Calculated properties

compound & space group & theory & unit cell volume (Z = 1) [Å³] & volume per atom [Å³] \\
\hline
trigonal In$_2$Al$_4$P$_3$As$_3$ & P3m1 & mBEEF & 280.2 & 23.35 \\